First-principles data

amorphous Mo42Cu36Al22 was studied in DFT (r2SCAN) (remark: a learned potential made the glass; the alloy has partly unmixed; this method failed its lab check), where its thermal conductivity (electron + phonon) at 100 K equals 1.99 W m-1 K-1, its thermal conductivity (electron + phonon) at 150 K equals 2.81 W m-1 K-1, its thermal conductivity (electron + phonon) at 200 K equals 3.60 W m-1 K-1, its thermal conductivity (electron + phonon) at 250 K equals 4.38 W m-1 K-1, its thermal conductivity (electron + phonon) at 400 K equals 6.79 W m-1 K-1 and its thermal conductivity (electron + phonon) at 500 K equals 8.44 W m-1 K-1.